Computed values

crystal; space group; method; remark; result
CrB-type niobium monoboride; Cmcm; r²SCAN; -; magnetic moment 0.00 μB per formula unit
Ba2SrMn2O8; R-3m; HISS; another spin order may be lower; net magnetic moment 4.00 μB/formula unit
NiAuIn2; Fm-3m; r2SCAN+rVV10; -; total magnetic moment 0.00 μB per formula unit
Pr3TaO4Cl6; P63/m; r2SCAN+rVV10; 4f moments left out; total magnetic moment 0.00 μB per formula unit
BaTe2O6; Cmcm; r2SCAN+rVV10; -; magnetic moment per formula unit 0.00 μB
Sr4CrFeO6; C2/m; LDA; -; total magnetic moment 0.00 μB/formula unit
FeTe2 (iron ditelluride); P63/mmc; LDA; another spin order may be lower; magnetic moment 1.91 μB per formula unit
NbNiCo4; F-43m; SOGGA; -; total spin moment 3.85 μB/formula unit
CaCd4Te5; P3m1; r2SCAN+rVV10; -; net magnetic moment 0.00 μB/formula unit
GdAlPb; Cmcm; PBE+U; -; magnetic moment 0.00 μB/formula unit
Co2PCl; P3m1; GGA-PBEsol; another spin order may be lower; total magnetic moment 2.00 μB/formula unit
CaCu5-type LaCo5; -; SCAN; -; total magnetic moment 7.49 μB/formula unit
Ta3Al2N; P4132; r²SCAN; -; magnetic moment 0.00 μB per formula unit
B2 CoHf; Pm-3m; GGA-PBEsol; -; magnetic moment 0.57 μB per formula unit
Co2AlB2; Cmmm; GGA-PBEsol; -; total spin moment 0.00 μB per formula unit
MnB4; Pnnm; r²SCAN; other calculations of this phase find no net moment; net moment 0.65 μB/formula unit
Na2UMoO6; P21/c; r2SCAN+U; -; magnetic moment 2.0 μB/formula unit
VRhCoPd; Pmmm; LDA; another spin order may be lower; total magnetic moment 0.58 μB per formula unit
BaLa2S4; Cc; r²SCAN; -; net moment per formula unit 0.00 μB
Ce3AcTe2F8; P3m1; r2SCAN+U; the magnetic order is undecided; magnetic moment 3.00 μB per formula unit
Hf3V7MnAl; P3m1; r²SCAN; the magnetic order is undecided; total magnetic moment 2.27 μB/formula unit
Sc4Ru7SiAs5; Amm2; r²SCAN; -; total magnetic moment per formula unit 0.00 μB
SrBON; R-3c; r²SCAN; -; total magnetic moment 0.00 μB per formula unit
C15 LaMg2; Fd-3m; r²SCAN; -; net moment 0.00 μB/formula unit
Al3B2; P3; r²SCAN; -; magnetic moment 0.00 μB/formula unit
Fe5Co6Pb; Immm; GGA-PBEsol; another spin order may be lower; magnetic moment 23.33 μB per formula unit
Ru2HfGa; R-3m; r²SCAN; -; net magnetic moment 0.00 μB per formula unit
Na3YbBr6; C2; r2SCAN+rVV10; -; net magnetic moment 0.00 μB/formula unit
Na3InO3; C2/m; GGA-PBE; -; magnetic moment 0.00 μB per formula unit
NiO (nickel oxide); R-3m; PBEsol+SOC; -; net magnetic moment 0.00 μB per formula unit
PbPo(BO3)2; R-3; r2SCAN+rVV10; -; total spin moment per formula unit 0.00 μB
Ni3Pt; P-6m2; SCAN; another spin order may be lower; magnetic moment 2.84 μB/formula unit